With r2SCAN+rVV10, we obtain for Sc3SbTe2 in C2/c an optical reflectivity R at 450 nm of 33 %, an optical reflectivity R at 550 nm of 29 %, an optical reflectivity R at 633 nm of 28 % and an optical reflectivity R at 650 nm of 28 %.

With r2SCAN, we obtain for Ca3YbN2I2 in P3m1 a convex hull distance ΔE_hull of 46 meV atom⁻¹, a cohesive energy of 3.93 eV atom⁻¹, a crystallographic density D_x of 5.31 g/cm^3 and an E_form (SOC) of -1.376 eV atom⁻¹.

With r2SCAN, we obtain for Cu2Ga2TeSe3 in C2 a conduction-band effective mass of 0.09 m₀.

Calculations on InAlGa2O6 in Cm with r2SCAN+rVV10 yield a volume per atom of 10.9 Å³/atom.

With r2SCAN, we obtain for a dilute solid solution of tellurium in AgAu2 in Immm (remark: it replaces Au; with a chemical potential of -0.04 eV for the replaced atom) an enthalpy of dissolution of the solute from its elemental form of 0.88 eV.

Calculations on Ag5Ge in Amm2 with PET-MAD-S 1.6 (machine-learned potential) yield a volume per atom of 17.4 Å³/atom.

Calculations on Cu4NiAg in Amm2 with EAM (force field) yield a bulk modulus of 111 GPa.

With HSE06 with spin-orbit coupling where it matters, at 300 K, we obtain for RbAl7O2N6 in I-4m2 (carriers: electrons) a HSE06 electron DOS mass of 0.73 m₀.

Calculations on a (100)-oriented CaMnRuSi2 surface in I-4m2 (t_film = 6.0 Å) with HISS yield a magnetic moment of 0.82 μB/atom.

Calculations on ScAg8Al4 in I4/mmm with r2SCAN yield a n(Sc 3d) per atom summed over filled states of 1.8, an E_F-referenced center of mass of the occupied Sc 3d partial DOS of -1.58 eV, a n(Ag 4d) per atom summed over filled states of 9.8, an E_F-referenced center of mass of the occupied Ag 4d partial DOS of -5.41 eV, a n(Al 3p) per atom summed over filled states of 2.8 and an E_F-referenced center of mass of the occupied Al 3p partial DOS of -3.59 eV.

Calculations on Ge on B's site in BaBPO5 in P3221 with HSE06 yield a transition level (+/-) above E_v of 3.68 eV and a transition level (+/-) below E_c of 3.85 eV.

With r2SCAN+rVV10, we obtain for Sb4S3 in R-3m a mean net atomic charge of Sb from Bader analysis of 0.63 e and a mean net atomic charge of S from Bader analysis of -0.84 e.

With r2SCAN, we obtain for SnTaSe2 in C2 a n(Se 4p) per atom summed over filled states of 4.4 and an E_F-referenced center of mass of the occupied Se 4p partial DOS of -3.71 eV.

Calculations on TiVPt2 in P4/mmm with r2SCAN yield a main component V_zz of the EFG tensor at Ti of 0.19 ×10²¹ V/m², a η_Q(Ti) of 0.94, an absolute value of eQV_zz/h at the titanium nucleus of 1.13 MHz, a highest Ti NQR frequency of 0.220 MHz, a main component V_zz of the EFG tensor at V of -2.55 ×10²¹ V/m² and a η_Q(V) of 0.30.

Calculations on La3MnPt8 in R3m with r2SCAN yield a partial DOS of La 5d states at E_F per eV and La atom of 0.36, a partial DOS of La 4f states at E_F per eV and La atom of 0.060, a partial DOS of Mn 3d states at E_F per eV and Mn atom of 0.18 and a partial DOS of Pt 5d states at E_F per eV and Pt atom of 0.30.

Calculations on FeGe2O4 in P4122 with r2SCAN+U yield a main component V_zz of the EFG tensor at Fe of 10.7 ×10²¹ V/m² and a η_Q(Fe) of 0.42.

With r2SCAN+U, we obtain for Mn3Nb(PO4)4 in P1 a conduction-band effective mass of 19.00 m₀.

Calculations on Mg2Ni3Si2 in Pmma with r2SCAN yield a free-carrier plasma frequency of 3.44 eV, a square root of the mean-square Fermi velocity of 4.06 ×10⁵ m/s, a ρ_0 × λ of 18.3 ×10⁻¹⁶ Ω m², a lowest Drude plasma frequency of 2.56 eV, a maximum Drude plasma frequency of 3.95 eV and a resistivity–mean free path product along the best axis of 14.7 ×10⁻¹⁶ Ω m².

With HSE06 + spin-orbit coupling, we obtain for electrons in HgGeSe in P3m1 a maximum S²σ/τ at room temperature of 10 ×10¹⁰ W/(m K² s), a maximum S²σ/τ at 600 K of 29 ×10¹⁰ W/(m K² s) and a maximum S²σ/τ at 900 K of 61 ×10¹⁰ W/(m K² s).

Calculations on Nb3V3Ir2 in R32 with r2SCAN yield a crystallographic density D_x of 11.06 g/cm^3, a mean nearest-neighbour (NN) spacing of 2.546 Å, a lattice parameter a of 7.020 Å, a unit cell dimension c of 8.614 Å, an average bond length from Nb to its 14 closest atoms of 2.892 Å and an average bond length from V to its 14 closest atoms of 2.880 Å.

Calculations on Ni5Ge in Cmme with r2SCAN + spin-orbit coupling yield a magnetic anisotropy constant K of 0.26 MJ/m³ and a MCA energy of 0.027 meV per magnetic atom.

Calculations on Li2SrCdCl6 in C2/c with HSE06 yield a calculated smallest valence-to-conduction band separation at the same k-point of 5.57 eV and a calculated band gap including spin-orbit coupling of 5.55 eV.

With rev-vdW-DF2, we obtain for disilicon tritelluride in R-3m a magnetic moment of 0.00 μB/atom.

Calculations on Al4Ge3O12 in C2/m with r2SCAN yield a calculated electronic band gap of 3.66 eV.